crystal, symmetry, functional, remark, calculated band gap [eV]
Tb3Au3Sb4, I-43d, HSE06, 4f levels left out, 0.94
Bi2SiO5, Cmc21, G0W0 with spin-orbit coupling, -, 4.16